{"formula": "delafossite AgAlO2", "sg": "R-3m", "xc": "r²SCAN", "average linear thermal expansion coefficient at 100 K [10⁻⁶/K]": 2.4, "average linear thermal expansion coefficient at 200 K [10⁻⁶/K]": 5.4, "average linear thermal expansion coefficient at room temperature [10⁻⁶/K]": 7.2, "average linear thermal expansion coefficient at 400 K [10⁻⁶/K]": 8.2, "average linear thermal expansion coefficient at 500 K [10⁻⁶/K]": 8.7, "average linear thermal expansion coefficient at 700 K [10⁻⁶/K]": 9.2}
{"formula": "α-Mg3N2", "xc": "r²SCAN", "average linear thermal expansion coefficient at 1000 K [10⁻⁶/K]": 11.6, "average linear thermal expansion coefficient at 1300 K [10⁻⁶/K]": 11.7}
{"formula": "hexagonal WC", "sg": "P-6m2", "xc": "r²SCAN", "average linear thermal expansion coefficient at 1000 K [10⁻⁶/K]": 5.0, "average linear thermal expansion coefficient at 1300 K [10⁻⁶/K]": 5.1}
{"formula": "chalcopyrite AlAgS2", "sg": "I-42d", "xc": "r²SCAN", "average linear thermal expansion coefficient at 1000 K [10⁻⁶/K]": 7.9, "average linear thermal expansion coefficient at 1300 K [10⁻⁶/K]": 8.0}
{"formula": "Sr3NiPtO6", "sg": "R-3c", "xc": "r2SCAN+U", "average linear thermal expansion coefficient at 100 K [10⁻⁶/K]": 7.0, "average linear thermal expansion coefficient at 200 K [10⁻⁶/K]": 11.0, "average linear thermal expansion coefficient at room temperature [10⁻⁶/K]": 12.5, "average linear thermal expansion coefficient at 400 K [10⁻⁶/K]": 13.2, "average linear thermal expansion coefficient at 500 K [10⁻⁶/K]": 13.5, "average linear thermal expansion coefficient at 700 K [10⁻⁶/K]": 13.9}